DFT results

| crystal | space group | theory | result |
|---|---|---|---|
| CdAsP | C2 | r²SCAN | cell volume (Z = 4) 257.5 Å³ |
| calcium lead titanium oxide (CaPbTi2O6) | Pmm2 | PBEsol | cell volume 126.3 Å³; number of atoms in the cell 10; volume per atom 12.63 Å³ |
| W2Pt2S3Se5 | Pm | r²SCAN+rVV10 | cell volume 246.6 Å³; number of atoms in the cell 12 |
| Mg2Ir5B2As | P4/mbm | r²SCAN | cell volume 261.4 Å³; number of atoms in the cell 20 |
| ordered Mg0.4Cd0.6Se | I-4m2 | r²SCAN+rVV10 | cell volume (20 atoms) 548.3 Å³ |
| lithium bismuth oxide (LiBiO2) | R-3m | SevenNet-l3i5+D3(BJ) (machine-learned potential) | cell volume (hexagonal axes) 158.6 Å³; number of atoms in the cell 12 |
| PbVO(BO3) | Pnma | r²SCAN | cell volume 353.6 Å³; number of formula units Z 4 |
| Y2MgBe2Si2O10 | P2_1/c | r²SCAN | cell volume (34 atoms) 362.8 Å³ |
| LaCuAl2Ga | I4mm | HSE06 | cell volume (Z = 2) 194.3 Å³ |
| potassium manganese fluoride (K2MnF5) | P-1 | r²SCAN+U+rVV10 | cell volume (Z = 2) 248.6 Å³ |
| intermetallic MgIn3 | Pm-3m | LDA+U | cell volume (Z = 1) 91.85 Å³ |
| SrCuAsF | P4/nmm | SevenNet-0 (machine-learned potential) | cell volume 148.9 Å³; number of atoms in the cell 8 |